We ran r2SCAN+rVV10 on C30H44P2PtS2 (P-1) and found that its Bader partial charge averaged over Pt sites is 0.19 e, its Bader partial charge averaged over P sites is 1.92 e and its Bader partial charge averaged over S sites is 0.08 e.

We ran the RPA on the spins' coupling (on r2SCAN+U's orbitals) on CaCuF4 (I4/mcm) (remark: too small to rank the orders) and found that its RPA energy gain of ferromagnetic over antiparallel alignment is 1 meV per magnetic atom.

When SrCu2InS4 (I-42m) is calculated with r2SCAN, the electric field gradient (EFG) Vzz at sulfur nuclei is -10.2 ×10²¹ V/m², the asymmetry parameter of the electric field gradient at S is 0.11, the absolute value of the nuclear quadrupole coupling constant of sulfur is 17.0 MHz and the highest S NQR frequency is 8.54 MHz.

We ran r2SCAN+SOC on electron carriers in Li2ZnGeS4 (Pc) and found that its largest ratio of power factor to scattering time at 300 K is 20 ×10¹⁰ W/(m K² s), its largest ratio of power factor to scattering time at 600 K is 34 ×10¹⁰ W/(m K² s) and its largest ratio of power factor to scattering time at 900 K is 40 ×10¹⁰ W/(m K² s).

When In4B2N4AsP (Cm) is calculated with PET-OMat-S (machine-learned potential), the K0 is 114 GPa.

When C on Si's site next to Ga on Si's site in diamond cubic Si (Fd-3m) is calculated with HSE06, the binding energy (> 0 is attractive) for Fermi level at the valence band maximum is 0.36 eV, the binding energy (> 0 is attractive) for Fermi level in the middle of the gap is 0.36 eV, the binding energy (> 0 is attractive) for Fermi level at the conduction band minimum is 0.36 eV and the binding energy (> 0 is attractive) for neutral pair from neutral constituents is 0.36 eV.

When TlCr3S5 (C2/m) is calculated with r2SCAN, the rms vibrational amplitude of S in the a direction at 298 K is 0.086 angstrom, the root-mean-square displacement of sulfur atoms along b at 298 K is 0.077 angstrom and the u_rms,∥c(S, 298 K) is 0.083 angstrom.

When La3ScS6 (Pnnm) (300 K) is calculated with r2SCAN, the v_median of heat carriers along the axis of smallest κ is 1.9 km/s and the median heat-carrier lifetime in the least thermally conductive direction is 14 ps.